## InGaZnO₄ (P2/m), tin-tin pair (Sn_{In}–Sn_{Ga}), atomically ordered alloy
PBE0 results
pair binding energy (Sn_{Ga}• + Sn_{In}• → (Sn_{Ga}–Sn_{In})••, positive = bound): -0.34 eV

## hexagonal La2O3 (P-3m1), Hf on La's site next to interstitial H
HSE06 results
pair binding energy (Fermi level at the host's own trapped hole's level, positive = bound): 0.40 eV
pair binding energy (Fermi level in the middle of the gap, positive = bound): 0.40 eV

## bixbyite In2O3 (Ia-3), Mg on In's site next to N on O's site
PBE0 results
pair binding energy (Mg_{In}′ + N_{O}••• → (Mg_{In}–N_{O})••, positive = bound): 2.28 eV
pair binding energy (Mg_{In}′ + N_{O}•• → (Mg_{In}–N_{O})•, positive = bound): 1.60 eV
pair binding energy (Mg_{In}′ + N_{O}× → (Mg_{In}–N_{O})′, positive = bound): -0.12 eV

## HfZrO₄ (Pc), titanium-gallium pair (Ti_{Hf}–Ga_{Hf}), atomically ordered alloy
HSE06 results
pair binding energy (Ga_{Hf}× + Ti_{Hf}× → (Ga_{Hf}–Ti_{Hf})×, positive = bound): 0.29 eV
pair binding energy (Ga_{Hf}′ + Ti_{Hf}× → (Ga_{Hf}–Ti_{Hf})′, positive = bound): 0.19 eV
pair binding energy (Ga_{Hf}′ + Ti_{Hf}′ → (Ga_{Hf}–Ti_{Hf})′′, positive = bound): -0.06 eV
pair binding energy (Ga_{Hf}′ + Ti_{Hf}′′ → (Ga_{Hf}–Ti_{Hf})′′′, positive = bound): -0.16 eV

## anatase TiO₂ (I4₁/amd), vacancy-niobium pair (Vac_{Ti}–Nb_{Ti})
HSE06 results
remark: the host may rearrange around Nb_Ti–v_Ti(+2); the host may rearrange around v_Ti(0)
pair binding energy (Nb_{Ti}• + Vac_{Ti}× + h⁺ → (Nb_{Ti}–Vac_{Ti})••, positive = bound): 0.71 eV

## zinc-blende GaAs (F-43m), Sn on Ga's site next to Sn on Ga's site
r2SCAN results
pair binding energy (Sn_{Ga}• + Sn_{Ga}• → (Sn_{Ga}–Sn_{Ga})••, positive = bound): -0.28 eV

## wurtzite AlN (P63mc), Ge on Al's site next to O on N's site
PBE0 results
pair binding energy (Ge_{Al}• + O_{N}• → (Ge_{Al}–O_{N})••, positive = bound): -1.12 eV
pair binding energy (Ge_{Al}′ + O_{N}• → (Ge_{Al}–O_{N})×, positive = bound): 2.29 eV
pair binding energy (Ge_{Al}′ + O_{N}′ → (Ge_{Al}–O_{N})′′, positive = bound): 1.85 eV

## β-Ga₂O₃ (C2/m), zinc-magnesium pair (Zn_{Ga}–Mg_{Ga})
r2SCAN results
pair binding energy (Mg_{Ga}× + Zn_{Ga}× → (Mg_{Ga}–Zn_{Ga})×, positive = bound): 0.20 eV
pair binding energy (Mg_{Ga}′ + Zn_{Ga}× → (Mg_{Ga}–Zn_{Ga})′, positive = bound): 0.10 eV
pair binding energy (Mg_{Ga}′ + Zn_{Ga}′ → (Mg_{Ga}–Zn_{Ga})′′, positive = bound): -0.42 eV

## cubic Y2O3 (Ia-3), Si on Y's site next to Si on Y's site
PBE0 results
pair binding energy (Si_{Y}• + Si_{Y}•• → (Si_{Y}–Si_{Y})•••, positive = bound): 0.55 eV
pair binding energy (Si_{Y}• + Si_{Y}• → (Si_{Y}–Si_{Y})••, positive = bound): 0.69 eV

## monoclinic HfO₂ (P2₁/c), yttrium-lutetium pair (Y_{Hf}–Lu_{Hf})
HSE06 results
remark: the host may rearrange around Lu_Hf–Y_Hf(+1); the host may rearrange around Y_Hf(+1)
pair binding energy (Lu_{Hf}× + Y_{Hf}• → (Lu_{Hf}–Y_{Hf})•, positive = bound): 1.13 eV

## monoclinic ZrO₂ (P2₁/c), hydrogen-aluminum pair (Hᵢ–Al_{Zr})
HSE06 results
pair binding energy (Fermi level in the middle of the gap, positive = bound): 0.78 eV
pair binding energy (Fermi level at the conduction band minimum, positive = bound): 0.09 eV
pair binding energy (neutral defects, positive = bound): 4.88 eV

## corundum (Al₂O₃), germanium-germanium pair (Ge_{Al}–Ge_{Al})
HSE06 results
pair binding energy (Fermi level at the valence band maximum, positive = bound): -0.42 eV
pair binding energy (Fermi level in the middle of the gap, positive = bound): -0.42 eV
pair binding energy (neutral defects, positive = bound): 1.35 eV